DFT results

Q: What does MACE-MPA-0 (machine-learned potential) give for NaIn₂GaI₄ in P2/m, No. 10?
A: The volume is 40 Å³ per atom.